Simulation summary

Q: What does DFT-r2SCAN give for tetragonal Ni14MoTa (space group P4/mmm)?
A: The bulk resistivity times mean free path along the axis where the product is largest is 25.6 ×10⁻¹⁶ Ω m² and the spin polarization of the current is 11 %.

Task: estimate the r²SCAN+rVV10 result for CaHCl(001) covered by CaNb2O6(110).
Answer: work per unit area to separate the interface into two free surfaces 0.50 J m-2, minimum atom–atom distance between film and substrate 2.37 Å and interface dipole 0.05 eV

Task: estimate the DFT-r2SCAN result for tetragonal AuTa2Ti (space group P4mm).
Answer: titanium electric field gradient (Vzz) 0.96 ×10²¹ V/m², electric field gradient asymmetry η at the titanium nucleus 0.00, magnitude of the Ti quadrupole coupling constant 5.73 MHz and highest nuclear quadrupole resonance frequency of titanium 1.23 MHz

Q: What does r²SCAN+rVV10 give for hexagonal Mo3WTe2Se6 (space group P-6m2)?
A: The heat of formation is -0.56 eV atom⁻¹.

Task: estimate the r²SCAN+rVV10 result for CdP2(010) covered by rhombohedral Al2O3(01-12), lattice match 2.
Answer: work per unit area to separate the interface into two free surfaces 0.584 J m-2, minimum atom–atom distance between film and substrate 2.40 Å and interface dipole 0.0233 eV

Q: What does HSE06 with spin–orbit coupling give for AlAs0.9375P0.0625/In0.1875Al0.5Ga0.3125P on GaAs(110)?
A: The conduction band lineup (In0.1875Al0.5Ga0.3125P measured from AlAs0.9375P0.0625) is 0.017 eV, the valence band lineup (AlAs0.9375P0.0625 measured from In0.1875Al0.5Ga0.3125P) is 0.084 eV, the calculated energy gap of AlAs0.9375P0.0625 is 1.986 eV and the calculated energy gap of In0.1875Al0.5Ga0.3125P is 2.087 eV.

Q: What does DFT-PBEsol give for La2Pt2Mg (space group Immm)?
A: The lowest optical-branch frequency at the BZ center (negative for an imaginary mode) is 77.77 cm^-1.

Q: What does r²SCAN+rVV10 give for the (112) surface of tetragonal BiCaS2F (space group P4/nmm) (CaS termination above Bi)?
A: The direction-averaged surface stress (tensile positive) is 0.2 N/m.

Q: What does r²SCAN with HSE06 band edges give for C40 WSi2 (remark: only lower bounds)?
A: The p-type pinning energy E_pin(p) − E_VBM is -2.07 eV and the n-type Fermi-level limit below the conduction band edge is 0.39 eV.

Q: What does DFT-r2SCAN give for orthorhombic Be5Ni6B (space group Cmmm)?
A: The average volume per atom is 8.5 Å3/atom.

Q: What does DFT-HSE06 give for Zr5P2Te4 (space group R-3m)?
A: The calculated electronic band gap Eg with SOC included is 0.00 eV.

Task: estimate the r²SCAN+rVV10 result for C14H14Cl4O (space group P-1).
Answer: number of 2p electrons per carbon atom in filled states 2.7, occupied C 2p band center relative to the valence band maximum -4.86 eV, number of 1s electrons per hydrogen atom in filled states 0.7, occupied H 1s band center relative to the valence band maximum -5.02 eV, number of 2p electrons per oxygen atom in filled states 4.6 and occupied O 2p band center relative to the valence band maximum -3.56 eV

Task: estimate the DFT-r2SCAN result for tetragonal GaPd3 (space group I4/mcm).
Answer: avg. Bader charge (Pd) -0.24 e and avg. Bader charge (Ga) 0.72 e

Task: estimate the PET-MAD-S 1.6 (machine-learned potential) result for orthorhombic AlZn2LaGe (space group Imm2).
Answer: average volume per atom 19.5 Å3/atom

Q: What does DFT-HSE06 give for Ba2GaSbS5 (space group Cmc21)?
A: The calculated direct band gap is 2.38 eV, the calculated electronic band gap Eg with SOC included is 1.97 eV and the calculated direct gap Eg,dir with spin-orbit coupling included is 2.37 eV.

Q: What does DFT-r2SCAN give for hexagonal Sn3La5 (space group P63/mcm)?
A: The √⟨u_c²⟩ of La at 298 K is 0.120 Å, the rms displacement of La perpendicular to c at 298 K is 0.109 Å, the √⟨u_c²⟩ of Sn at 298 K is 0.116 Å and the rms displacement of Sn perpendicular to c at 298 K is 0.098 Å.